DFT results

| Formula | Space group | System | Method | E(+1/-1) - E_VBM [eV] | E_CBM - E(+1/-1) [eV] |
|---|---|---|---|---|---|
| CuZn2AlTe4 | I-42m, tetragonal | H in an interstitial position (H_i) | HSE | 0.83 | 1.43 |